With r²SCAN+rVV10 with HSE06 band edges, we obtain for the SnS(100)/Al4C3(0001) interface a conduction-band edge of SnS above that of Al4C3 of -0.99 eV.